First-principles data

DFT-r2SCAN predicts that WTi$_{2}$VO$_{8}$ (100) (Cmmm, #65) (9.8 Å slab) (remark: not the ground state) has an E$_{surf}$ of 1.0 J/m².
DFT-r2SCAN predicts that Co$_{3}$Al$_{4}$ (10-11) (R-3m, #166) (3.4 Å slab) has an E$_{surf}$ of 2.1 J/m².
r2SCAN+rVV10 predicts that the (012) surface of C7H6NNaO3S2 (P212121) (ending in H over H, H and NaHOS) has an E$_{surf}$ of 0.2 J/m².
DFT-r2SCAN predicts that VAu$_{4}$ (110) (I4/m, #87) (Au-terminated, with Au and V beneath) has an E$_{surf}$ of 1.2 J/m².
r2SCAN+rVV10 predicts that Ca(OH)$_{2}$ (0001) (P-3m1, #164) has an E$_{surf}$ of 0.2 J/m². When Ca(OH)2 (P-3m1) is measured, the mean surface energy is 1.18 J/m² (296 K, total surface energy (enthalpy), heat of solution).
GAM predicts that ScCo$_{2}$BSi (100) (I4mm, #107) (7.2 Å slab) (remark: doubtful: it includes the strain energy of another functional's geometry) has an E$_{surf}$ of 2.6 J/m².
r2SCAN+U predicts that the (115) surface of Cu2MoO4 (Fddd) (remark: perhaps lowered by a distortion) has an E$_{surf}$ of 0.2 J/m².
DFT-r2SCAN gives the (130) surface of BiMg2VO6 (Cmcm) an E$_{surf}$ of 0.7 J/m².
DFT-r2SCAN predicts that the (111) surface of Nb2B (I4/mcm) has an E$_{surf}$ of 3.0 J/m².
DFT-r2SCAN gives A15 Nb$_{3}$In (211) an E$_{surf}$ of 1.9 J/m².
DFT-r2SCAN predicts that LiCd$_{12}$Zn$_{3}$HTe$_{15}$ (10-11) (R3m, #160) (remark: perhaps lowered by a distortion) has an E$_{surf}$ of 0.2 J/m².
DFT-r2SCAN gives C$_{4}$N$_{6}$ (101) (Cmce, #64) an E$_{surf}$ of 0.1 J/m².
r2SCAN+rVV10 gives Ba$_{3}$Nb$_{2}$O$_{2}$(PO$_{4}$)$_{4}$ (01-1) (P-1, #2) (remark: perhaps lowered by a distortion) an E$_{surf}$ of 0.6 J/m².
DFT-PBEsol predicts that Nb$_{4}$AlC$_{2}$ (0001) (P6$_{3}$/mmc, #194) has an E$_{surf}$ of 2.5 J/m².
SevenNet-0 (machine-learned potential) gives β-PtO$_{2}$ (001) (7.9 Å slab) an E$_{surf}$ of 1.5 J/m².
DFT-r2SCAN gives the (100) surface of Sc5Co2 (C2/c) (no spin) an E$_{surf}$ of 1.4 J/m².
DFT-r2SCAN predicts that the (001) surface of TiSi2O6 (C2) has an E$_{surf}$ of 0.6 J/m².
DFT-r2SCAN predicts that MnCoB (010) (Pnma, #62) has an E$_{surf}$ of 2.6 J/m².
DFT-r2SCAN gives Sc$_{2}$Ni$_{2}$Zn (310) (P4/m, #83) (non-spin-polarized) an E$_{surf}$ of 1.5 J/m².
DFT-r2SCAN gives the (101) surface of HfO2 (P42/nmc) an E$_{surf}$ of 1.3 J/m².
r2SCAN+D4 gives the (21-30) surface of ω-Zr (P6/mmm) an E$_{surf}$ of 2.0 J/m². Experimentally, Zr (α (hcp), P63/mmc) has a mean surface energy of 1.9 J/m².
DFT-PBEsol gives TiNbSi$_{4}$ (110) (F222, #22) (6.2 Å slab) an E$_{surf}$ of 2.7 J/m².
DFT-PBEsol predicts that the (010) surface of TiCo3Al2 (Cmmm) (6.1 Å film) has an E$_{surf}$ of 2.4 J/m².
DFT-r2SCAN predicts that SrMgO$_{2}$ (302) (Pnma, #62) has an E$_{surf}$ of 1.2 J/m².